Computed values

| Formula | Space group | Case | lab value | Method | Remark | Result |
|---|---|---|---|---|---|---|
| PtAlGe | F-43m | - | - | AM05 | doubtful | density of states within about 0.4 eV of the Fermi energy 0.316 states/eV per atom |
| LiLaGe₂ | Pnma, #62 | neutral missing La atom (v_La), supercell of 32 atoms | - | HSE12s | - | density of states within about 0.4 eV of the Fermi energy 0.190 states/eV per atom |
| MnFe₁₁Pt₂Pd₂ | Amm2, #38 | - | - | optPBE-vdW | - | density of states within about 0.4 eV of the Fermi energy 1.226 states/eV per atom; degree of spin polarisation around E_F -28.01 %; highest spin magnetic moment among all atomic sites 3.194 Bohr magnetons |
| Sr₂IrCoSi₂ | P-4m2, #115 | Ru at the Ir position (Ru_Ir), on 1 of 4 sublattice sites | - | LDA | - | density of states within about 0.4 eV of the Fermi energy 0.573 states/eV per atom |
| Co₃Te₄ | R-3m, #166 | neutral native Co interstitial (Coᵢ), supercell of 28 atoms | - | SOGGA | - | density of states within about 0.4 eV of the Fermi energy 0.934 states/eV per atom; degree of spin polarisation around E_F -29.65 %; total spin moment m_s of the cell 7.124 Bohr magnetons; highest spin magnetic moment among all atomic sites 0.936 Bohr magnetons |
| blue gold (AuIn₂) | - | Ti at the In position (Ti_In), 6.25% Ti doping | - | r2SCAN | - | density of states within about 0.4 eV of the Fermi energy 0.388 states/eV per atom |
| Sn5Ge6Si5 | P3m1 | neutral Sn vacancy (next to 3 Ge and 1 Si), 64-atom cell | - | PBEsol | - | density of states within about 0.4 eV of the Fermi energy 0.184 states/eV per atom |
| TcPdO₄ | P2₁/c, #14 | +1.5% (001) biaxial strain | - | TASK | - | density of states within about 0.4 eV of the Fermi energy 0.496 states/eV per atom |
| W4GeSi7 | P4mm | - | - | r2SCAN+SOC | - | density of states within about 0.4 eV of the Fermi energy 0.114 states/eV per atom |
| rock-salt CrN | Fm-3m, #225 | Pt at the Cr position (Pt_Cr), on 1 of 16 sublattice sites | - | LDA | not the ground state | density of states within about 0.4 eV of the Fermi energy 1.069 states/eV per atom; degree of spin polarisation around E_F 47.59 %; total spin moment m_s of the cell 33.06 Bohr magnetons; highest spin magnetic moment among all atomic sites 2.190 Bohr magnetons |
| L12 CrPt₃ | Pm-3m, #221 | - | ordered moment 2.22 μB (for Cr, 300 K, ordered alloy) | r2SCAN | - | density of states within about 0.4 eV of the Fermi energy 1.096 states/eV per atom; degree of spin polarisation around E_F 51.27 %; highest spin magnetic moment among all atomic sites 3.157 Bohr magnetons; orbital moment m_orb of the most strongly magnetic element 0.150 Bohr magnetons |
| Hf3Zr3ZnBi2 | P31m | Sn substituting for Bi, 1 in 12 | - | r2SCAN | - | density of states within about 0.4 eV of the Fermi energy 0.565 states/eV per atom |
| D019 TiAl₃ | - | - | - | HSE06 | - | density of states within about 0.4 eV of the Fermi energy 0.396 states/eV per atom |
| Ti₂AgAl₃ | P3m1, #156 | neutral antisite Ti on the Ag sublattice (Ti_Ag), supercell of 24 atoms | - | vdW-DF | - | density of states within about 0.4 eV of the Fermi energy 0.793 states/eV per atom |
| Ni₄CuAg₂ | Cmcm, #63 | - | - | r2SCAN+rVV10 | - | density of states within about 0.4 eV of the Fermi energy 0.860 states/eV per atom; degree of spin polarisation around E_F -66.44 %; highest spin magnetic moment among all atomic sites 0.742 Bohr magnetons |
| Ba₃InO₅ | I4/mcm, #140 | - | - | HSE06 | - | density of states within about 0.4 eV of the Fermi energy 0.828 states/eV per atom |
| VIr₂Co | P4/mmm, #123 | - | - | r2SCAN-L | - | density of states within about 0.4 eV of the Fermi energy 0.704 states/eV per atom |
| YBC | P-6m2 | - | - | HSE06 | - | density of states within about 0.4 eV of the Fermi energy 0.106 states/eV per atom; highest Gamma-point phonon wavenumber of the calculated cell 826.7 cm⁻¹ |
| alpha-ThSi2-type LaGe2 | I41/amd | - | - | PBEsol | - | density of states within about 0.4 eV of the Fermi energy 0.457 states/eV per atom |
| Fe5Co6Ga | Cmmm | +1.5% shear strain between [001] and [010] | - | PBEsol | - | density of states within about 0.4 eV of the Fermi energy 0.768 states/eV per atom; degree of spin polarisation around E_F -57.48 %; highest spin magnetic moment among all atomic sites 2.777 Bohr magnetons; energy difference ΔE with respect to the unstrained lattice 1.184 meV per atom; shear stress 2.270 GPa |
| Sn₂GeSi₉ | P3m1, #156 | +2.4% strain along the [0001] axis, no transverse cell relaxation | - | PBEsol+SOC | - | density of states within about 0.4 eV of the Fermi energy 0.146 states/eV per atom |
| Sn₅Ge₄Si₃ | Cm, #8 | Bi at the Sn position (Bi_Sn) (next to 1 Ge and 3 Sn), on 1 of 15 sublattice sites | - | LDA | - | density of states within about 0.4 eV of the Fermi energy 0.234 states/eV per atom |
| C15 LuRh₂ | - | - | - | mBEEF | - | density of states within about 0.4 eV of the Fermi energy 0.697 states/eV per atom |
| YScPt4Zn6 | Immm | - | - | r2SCAN+SOC | - | density of states within about 0.4 eV of the Fermi energy 0.462 states/eV per atom |
| Ta2Au | P-1 | - | - | PBEsol | doubtful: it relaxed to a cell whose proportions differ from the given one's by over 8% | density of states within about 0.4 eV of the Fermi energy 0.793 states/eV per atom |
| Sr₃HfFeRuO₉ | P3m1, #156 | - | - | PBEsol | - | density of states within about 0.4 eV of the Fermi energy 0.281 states/eV per atom; degree of spin polarisation around E_F -35.58 %; highest spin magnetic moment among all atomic sites 1.410 Bohr magnetons |
| ZrMo4VN6 | R3 | on the lattice of ZrNb4VN6 | - | r2SCAN+SOC | - | density of states within about 0.4 eV of the Fermi energy 0.617 states/eV per atom |
| Sc₃MoHf₃N₈ | R-3m, #166 | - | - | PBEsol | - | density of states within about 0.4 eV of the Fermi energy 0.331 states/eV per atom |
| WNi4 | I4/m | - | - | HSE06 | - | density of states within about 0.4 eV of the Fermi energy 0.530 states/eV per atom |
| Ti2WMoS2Se6 | Pmm2 | +1% biaxial strain in the (010) plane | - | rVV10 | - | density of states within about 0.4 eV of the Fermi energy 0.591 states/eV per atom; energy difference ΔE with respect to the unstrained lattice 2.255 meV per atom; mean biaxial stress (tension positive) 1.679 GPa |
| Sr₂Cu₄GaSn₃ | P-4m2, #115 | neutral missing Cu atom (v_Cu) (site 1 of 3), supercell of 30 atoms | - | PBEsol | - | density of states within about 0.4 eV of the Fermi energy 0.449 states/eV per atom |
| CaAgAl₆ | P4/mmm, #123 | - | - | HSEsol+SOC | - | density of states within about 0.4 eV of the Fermi energy 0.213 states/eV per atom |